Simulation summary

With DFT (PBEsol), we obtain for monoclinic PdAuCu3 (C2/c, #15) a cell volume V (20 atoms) of 263.3 Å³.